DFT results

According to r2SCAN+rVV10, amorphous Ge₂₀As₄₀Se₄₀ (remark: a learned potential made the glass; this method failed its lab check; its conductivities tend to be low) has a κAF at 600 K of 0.167 W m⁻¹ K⁻¹.

According to r2SCAN+rVV10, amorphous 61.7SiO₂·13Al₂O₃·10.5La₂O₃·14.8SrO (remark: a learned potential made the glass; this method failed its lab check; its conductivities tend to be low) has a κAF at 600 K of 0.865 W m⁻¹ K⁻¹.

At the r2SCAN+rVV10 level, amorphous As₂₇Se₄₃S₃₀ (remark: a learned potential made the glass; this method failed its lab check; its conductivities tend to be low) shows a κAF at 600 K of 0.147 W m⁻¹ K⁻¹.

According to r2SCAN+rVV10, amorphous 54HfO₂·46SrO (remark: a learned potential made the glass; this method failed its lab check; its conductivities tend to be low) has a κAF at 100 K of 0.377 W m⁻¹ K⁻¹, a κAF at 150 K of 0.489 W m⁻¹ K⁻¹, a κAF at 200 K of 0.567 W m⁻¹ K⁻¹, a κAF at 250 K of 0.621 W m⁻¹ K⁻¹, a κAF at 400 K of 0.704 W m⁻¹ K⁻¹ and a κAF at 500 K of 0.729 W m⁻¹ K⁻¹.

According to r2SCAN+rVV10, amorphous Zn50Si30W20 oxide (remark: a learned potential made the glass; this method failed its lab check; its conductivities tend to be low) has a κAF at 600 K of 0.617 W m⁻¹ K⁻¹.